Computed values

[DFT-r2SCAN] Cd4Ti8N7 in R-3m, No. 166: unit cell volume (hexagonal axes, 57 atoms) = 693.7 Å³
[DFT-PBEsol] CoPdFe in P-3m1, No. 164: cell volume = 74.00 Å³, number of atoms in the cell = 6
[DFT (LDA)] ScAlBi2O6 in Cm, No. 8: volume of the conventional unit cell (Z = 2) = 254.6 Å³
[r²SCAN+rVV10] YTe2 in P4/nmm, No. 129: unit cell volume = 174.2 Å³, number of atoms in the cell = 6, volume per atom = 29.03 Å³
[PW91] SrAu2O4 in I41/a: unit cell volume (Z = 4) = 403.6 Å³, volume per atom = 14.41 Å³
[MACE-MPA-0 (machine-learned potential)] GdLi in Pm-3m: volume of the conventional unit cell (Z = 1) = 52.28 Å³
[DFT-r2SCAN] Fe6GaSb3 in P4/mmm: volume of the conventional unit cell = 334.0 Å³, number of atoms in the cell = 20
[DFT-PBEsol] rutile niobium(IV) oxide in P42/mnm, No. 136: unit-cell volume = 69.82 Å³, number of formula units Z = 2, volume per atom = 11.64 Å³
[r²SCAN+rVV10] HfTi3N in Pmn21: conventional cell volume = 154.2 Å³, number of atoms in the cell = 10
[DFT-PBEsol] AgCu2Al in P-6m2, No. 187: volume of the unit cell (4 atoms) = 54.77 Å³, volume per atom = 13.69 Å³
[DFT-PBEsol] BaZnSi in P63/mmc, No. 194: unit cell volume (Z = 2) = 155.3 Å³
[r²SCAN+rVV10] Pb2(BO3)I in P321, No. 150: unit cell volume (Z = 1) = 155.5 Å³